DFT results

## trigonal Mg2STe (space group P3m1)
PET-OMat-S (machine-learned potential) results
volume: 28.3 Å³/atom

## cubic yttrium indium oxide Y6In2O (space group Fm-3m)
r²SCAN results
volume: 25.4 Å³/atom

## cubic Mn2IrGa intermetallic (space group F-43m)
OFR2 results
volume: 12.7 Å³/atom

## Rb3Al2(NO2)F10 (space group Pmm2)
r²SCAN results
volume: 15.6 Å³/atom

## orthorhombic Sr4AlGa5 intermetallic (space group Amm2)
HSE results
volume: 28.7 Å³/atom

## triclinic scandium vanadium oxide ScV2O6 (space group P1)
r2SCAN+U results
volume: 10.7 Å³/atom

## orthorhombic lanthanum nickel rhodium silicide La3Ni2Rh2Si4 (space group Immm)
r²SCAN results
volume: 19.1 Å³/atom

## orthorhombic tin platinum telluride SnPtTe4 (space group Imma)
PET-OMat-S (machine-learned potential) results
volume: 32.4 Å³/atom

## tetragonal AgAuGa4 intermetallic (space group P4/mmm)
HSE results
volume: 19.5 Å³/atom

## tetragonal La5Ag2Sn intermetallic (space group I4/mcm)
r²SCAN results
volume: 31.4 Å³/atom

## FePd5Pt2 (space group Pbam)
r²SCAN results
volume: 14.8 Å³/atom

## CsRbAu2 (space group P4/mmm)
GGA-PBEsol results
volume: 34.3 Å³/atom